Computed values

Within r2SCAN+rVV10, ScAlN2 (110) on Ru (10-11) (remark: an idealized interface; this method failed its lab check) is found to have an inverse interface capacitance with relaxed ions of -0.8 m²/F and an added equivalent oxide thickness with relaxed ions of -0.3 Å.
La2Si2O7 (001) on RuO2 (101) was studied in r2SCAN+rVV10 (remark: an idealized interface; this method failed its lab check), where its inverse interface capacitance with relaxed ions equals 3.5 m²/F and its added equivalent oxide thickness with relaxed ions equals 1.2 Å.